Computed values

crystal & space group & method & remark & result \\
\hline
WAu & Cmme, orthorhombic & HSE06 & - & unit cell volume (8 atoms) 132.6 Å³ \\
ordered Sn₀.₅Ge₀.₅Se & R3̄m, rhombohedral & r2SCAN & - & unit cell volume (hexagonal axes, 12 atoms) 295.7 Å³ \\
rock-salt CrN & Fm-3m & PBE & not the ground state; doubtful & cell volume V (8 atoms) 71.34 Å³; volume per atom 8.918 Å³ \\
LaCo₂B₂ & I4/mmm, tetragonal & r2SCAN & - & unit cell volume 131.8 Å³; number of formula units Z 2; volume per atom 13.18 Å³ \\